Formula; Space group; Functional; Result
RuIrO4; Cmmm; r²SCAN; "unit cell volume 126.0 Å³; number of formula units Z 2"
FeSb2O6; P42/mnm; GGA-PBE; "unit cell volume 215.8 Å³; number of atoms in the cell 18"